formula; space group; system; lab value; functional; remark; result
Ba4CuZn3Si19; R3c; -; -; r²SCAN; -; net magnetic moment 0.00 μB per atom
TmAuSn; F-43m; -; -; r²SCAN; -; distance to the next valence band 0.00 eV
intermetallic Ba8PtAu2; C2/m; -; -; r²SCAN; -; "electrons per atom (filled shells, Ba 5p) 6.0; band centre from the Fermi level (filled shells, Ba 5p) -14.58 eV; electrons per atom (filled shells, Pt 5d) 9.5; band centre from the Fermi level (filled shells, Pt 5d) -3.17 eV; electrons per atom (filled shells, Au 5d) 9.9; band centre from the Fermi level (filled shells, Au 5d) -4.72 eV"
Na3NdSc2Te6 (sodium neodymium scandium telluride); C2/m; Mg-on-Sc substitution (Mg_Sc); -; r2SCAN+rVV10 with HSE06 band edges; 4f levels left out; "transition level above valence band (0/-1) 0.02 eV; transition level below conduction band (0/-1) 1.49 eV"
CaCuP2O7; P-1; -; -; r2SCAN+U; -; "quadrupole coupling size (Cu) 113 MHz; highest NQR line (Cu) 57.1 MHz"
intermetallic Ti5Ta2Pd; Fmm2; -; -; r²SCAN; -; Curie Weiss temperature 13 K
Cu2InBSe4(102) surface; I-4; Se termination above Cu2InBSe2, from the bulk band edges; -; HSE06; -; surface electron affinity 3.99 eV
intermetallic CaPt2Zn9; I4_1/amd; -; -; r²SCAN; -; "absorption of a small sphere in water (400 to 700 nm) 17 μm²/μm³; absorption of a small sphere in water (700 to 1350 nm) 3.5 μm²/μm³"
Zr2Si (zirconium silicide); P4/nmm; -; Zr2Si (I4/mcm): formation enthalpy -210 kJ/mol (298 K); TM; -; formation energy -0.77 eV per atom
intermetallic TiPdZn; P4/nmm; -; -; r²SCAN; -; volume 14.9 Å³ per atom
Sc10Pb4N3 (scandium lead nitride); I4/mmm; -; -; r²SCAN; -; "shear modulus 57 GPa; Young's modulus 144 GPa"
AuSiF6; P-1; at 300 K; -; r2SCAN+rVV10; -; isochoric heat capacity 2.64 MJ/(m³ K)
NpTe3; Cmcm; -; -; r2SCAN+rVV10; -; states at Fermi level with spin-orbit coupling 0.36 per eV per atom
Ba3Ir2H12; P-3m1; -; -; r²SCAN; -; "rms displacement along one axis at 0 K (Ba) 0.042 Å; rms displacement along one axis at 0 K (Ir) 0.036 Å; rms displacement along one axis at 0 K (H) 0.143 Å"
PrInO3; Pnma; N on O's site, site 8d at 0.2 0.56 0.69, in the growth that favours it most; -; r2SCAN with HSE06 band edges; further charges may be stable; "formation energy with Fermi level at valence band top (charge +3) -0.64 eV; formation energy with Fermi level at valence band top (charge +1) 1.69 eV; formation energy with Fermi level at valence band top (charge 0) 2.93 eV; formation energy with Fermi level at valence band top (charge -1) 4.88 eV"
intermetallic Ti3Cu; Pm-3m; constrained to the Zr3Cu lattice; -; GGA-PBEsol; -; computed band gap 0.00 eV
Bi2(SO4)3(01-12) surface; R-3; O termination above O, O, O and 2 S, from the bulk band edges; -; HSE06; -; surface electron affinity 2.67 eV
Y8AsP4S3; R-3m; -; -; r²SCAN; -; "reflectance (450 nm) 28 %; reflectance (550 nm) 23 %; reflectance (633 nm) 18 %; reflectance (650 nm) 16 %"
chalcostibite CuSbS2; Pnma; -1.5% (001) biaxial strain, out-of-plane dimension fixed; unstrained CuSbS2 (Pnma): smallest direct gap 1.6 eV (300 K, optical absorption); r²SCAN; -; computed smallest direct gap 1.142 eV
K4SnTe2Se2; Pnma; -; -; r2SCAN+rVV10; -; "gap slope with pressure -37.8 meV/GPa; computed gap slope with log volume 0.55 eV; computed least direct gap slope with log volume 0.55 eV; hydrostatic bulk modulus 14.5 GPa"
CrAg3Te4; Imm2; -; -; r²SCAN; -; computed band gap 0.00 eV
HfZrFeNi; F-43m; -; -; r²SCAN; -; "absorption of a small sphere in water (400 to 700 nm) 15 μm²/μm³; absorption of a small sphere in water (700 to 1350 nm) 6.7 μm²/μm³"
AgNi2TeO6; P1; -; -; r2SCAN+U; -; "energy above hull 44 meV/atom; density 6.59 g/cm³; formation energy with spin-orbit coupling -0.993 eV/atom"
ordered ZnSe0.875S0.125; F-43m; -; -; r²SCAN; signs depend on the cell's orientation; Pockels coefficient (r41) 2.37 pm/V
La4SiGeS2; I-4m2; -; -; r2SCAN+SOC; doubtful: the average over energy may be far from the value at the Fermi level itself, and can even change the other way; density of states within about 0.2 eV of the Fermi level 0.240 states/eV per atom
intermetallic Rh5Ir; P4/mmm; -; -; r²SCAN; -; "resistivity from phonons at 300 K (in the basal plane) 5.573 μΩ cm; resistivity from phonons at 300 K (along c) 6.196 μΩ cm; electron-phonon coupling constant λ 0.414; electrons' mean free path at 300 K 7.054 nm"
MnCr2TaO8 (manganese chromium tantalum oxide); Cmmm; -; -; r²SCAN; not the ground state; net magnetic moment 0.67 μB per atom
intermetallic SrAuZn2Ga; I4mm; -; -; r²SCAN; -; computed band gap 0.00 eV
intermetallic FeCo4Pt; P6/mmm; -; -; GGA-PBEsol; -; computed band gap 0.00 eV
Ba6Mn5O15 (barium manganese oxide); R32; -; -; r2SCAN+U; -; formation energy -2.59 eV per atom
Ba2In2O5 (barium indium oxide); I-42m; -; -; r²SCAN; -; formation energy -2.25 eV per atom
Zr2PtGe; P21/m; (010) surface, 7.8 Å film; -; MS0; doubtful: it includes the strain energy of another functional's geometry; surface energy 1.91 J/m²